{"compound": "rhombohedral CdMn3Br8", "space_group": "R-3m", "method": "r2SCAN+U+rVV10", "T_CW [K]": 3.4}
{"compound": "triclinic C14H22CoN4O12", "space_group": "P-1", "method": "r2SCAN+rVV10", "T_CW [K]": -0.98}
{"compound": "wadsleyite-type Co2SiO4", "lab value": "Co2SiO4 (orthorhombic, Pnma): Curie-Weiss temperature -65 K", "method": "r2SCAN+U", "T_CW [K]": 3.4}
{"compound": "orthorhombic KGdMnTe3", "space_group": "Cmcm", "method": "r2SCAN meta-GGA", "T_CW [K]": -100}
{"compound": "CoRuO4", "space_group": "P21/c", "method": "r2SCAN meta-GGA", "T_CW [K]": -963}
{"compound": "rhombohedral K3Na3CoBr8", "space_group": "R-3m", "method": "r2SCAN+U+rVV10", "T_CW [K]": -2.9}
{"compound": "NiSO4", "space_group": "Pmn21", "lab value": "NiSO4 (orthorhombic, Cmcm): Curie-Weiss temperature -82 K", "method": "r2SCAN+U", "T_CW [K]": -49}
{"compound": "triclinic C8H8Cu3Na2O16", "space_group": "P-1", "method": "r2SCAN+U+rVV10", "T_CW [K]": -72}